First-principles data

crystal, space group, case, functional, remark, result
ordered CdTe0.75S0.25, "Pmn21, No. 31", "S antisite on the Cd site (S_Cd), on the 2a site, fractional coordinates 0, 0.83, 0.46", r²SCAN+rVV10 with HSE06 band edges, further charges may be stable, transition level above valence band (+1/0) 0.28 eV; transition level below conduction band (+1/0) 1.36 eV; transition level above valence band (0/-2) 1.11 eV; transition level below conduction band (0/-2) 0.53 eV
roquesite (copper indium disulfide), -, In antisite on the Cu site (In_Cu), hybrid DFT (HSE06), further charges may be stable, transition level above valence band (+2/+1) 1.14 eV; transition level below conduction band (+2/+1) 0.05 eV; transition level above valence band (+1/0) 1.18 eV; transition level below conduction band (+1/0) 0.01 eV
columbite-type tin(IV) oxide, -, C-on-O substitution (C_O), DD-RSH-CAM, further charges may be stable, transition level above valence band (0/-1) 3.80 eV; transition level below conduction band (0/-1) 0.52 eV
Al2Sn(BO3)2F2, "I41/amd, No. 141", B vacancy (V_B), DD-RSH-CAM, -, transition level above valence band (+2/+1) 0.52 eV; transition level below conduction band (+2/+1) 6.85 eV; transition level above valence band (-1/-2) 3.66 eV; transition level below conduction band (-1/-2) 3.71 eV
Sr3GeO5, "P4/ncc, No. 130", Ge self-interstitial (Ge_i), r²SCAN with HSE06 band edges, further charges may be stable, transition level above valence band (-1/-2) 3.94 eV
wurtzite ZnO, P63mc, Ge on Zn's site, hybrid DFT (HSE06), further charges may be stable, transition level above valence band (+2/+1) 2.40 eV; transition level below conduction band (+2/+1) 0.13 eV; transition level below conduction band (+1/0) 0.03 eV
SnO (tin(II) oxide), "Pmn21, No. 31", In-on-Sn substitution (In_Sn), hybrid DFT (HSE06), -, transition level above valence band (+1/0) 0.20 eV; transition level below conduction band (+1/0) 1.88 eV; transition level above valence band (0/-1) 0.84 eV; transition level below conduction band (0/-1) 1.24 eV
beta-gallium sesquioxide, "C2/m, No. 12", Zr–H defect pair (Zr_Ga–H_i), DFT (r2SCAN), -, transition level above valence band (+2/0) 2.86 eV
Ba2MgC6O6N6, "R-3, No. 148", Mg antisite on the Ba site (Mg_Ba), r²SCAN with HSE06 band edges, -, transition level above valence band (+1/0) 1.12 eV; transition level below conduction band (+1/0) 4.57 eV
Ba2TeSe2, "I4/mmm, No. 139", Br-on-Se substitution (Br_Se), DD-RSH-CAM, further charges may be stable, transition level above valence band (+1/-1) 1.49 eV; transition level below conduction band (+1/-1) 0.77 eV
α-quartz SiO2, P3221, C on O's site next to C on O's site, DFT (r2SCAN), C_O–C_O(-2) has rearranged away from the named sites; C_O–C_O(-4) may not be converged, transition level above valence band (-2/-4) 6.74 eV
Cd2BeO3, "Cmc21, No. 36", Li-on-Cd substitution (Li_Cd), hybrid DFT (HSE06), further charges may be stable, transition level above valence band (+1/-1) 0.49 eV; transition level below conduction band (+1/-1) 1.65 eV
Mg2CdZnS4, "I-42m, No. 121", Ce-on-Cd substitution (Ce_Cd), r²SCAN with HSE06 band edges, further charges may be stable, transition level above valence band (+2/+1) 0.19 eV; transition level below conduction band (+2/+1) 3.27 eV; transition level above valence band (+1/0) 3.33 eV; transition level below conduction band (+1/0) 0.13 eV
Cu2Ga2Se3S, "C2, No. 5", Mg-on-Ga substitution (Mg_Ga), r²SCAN with HSE06 band edges, -, transition level above valence band (0/-1) 0.05 eV; transition level below conduction band (0/-1) 1.49 eV
FeGa3 (iron trigallide), "P42/mnm, No. 136", "Ge-on-Ga substitution (Ge_Ga), 8j, frac. coords. 0.34 0.34 0.26", r²SCAN with HSE06 band edges, -, transition level above valence band (+1/0) 0.85 eV; transition level below conduction band (+1/0) 0.12 eV
cubic indium monoarsenide, "F-43m, No. 216", As self-interstitial (As_i), hybrid DFT (HSE06), -, transition level above valence band (+1/0) 0.43 eV; transition level below conduction band (+1/0) 0.00 eV